Calculated properties

- Zr2Pd9Ag intermetallic (#123): r2SCAN free-carrier plasma frequency 3.76 eV, RMS Fermi velocity 4.87 ×10⁵ m/s, product of electrical resistivity ρ and carrier mean free path λ 20.4 ×10⁻¹⁶ Ω m², minimum plasma frequency 1.65 eV, ωp,max 4.46 eV, figure of merit ρλ along the optimal transport axis 15.2 ×10⁻¹⁶ Ω m²
- lanthanum diarsenide (#141): r2SCAN interband contribution to ε2 at 3 eV 12, interband contribution to ε2 at 5 eV 9.4